DFT results

formula  symmetry  case  method  longest distance from Hg to its first shell of neighbours [Å]  strain normal to the (001) plane [%]
montroydite (mercury monoxide)  Pnma, no. 62  biaxially strained by -1% in the (001) plane  HSE06+D3  2.032  0.929